DFT results

hexagonal UAgGa [P63/mmc, no. 194] was studied in DFT-r2SCAN (remark: another spin order may be lower), where its magnetic moment equals 3.20 μB per formula unit.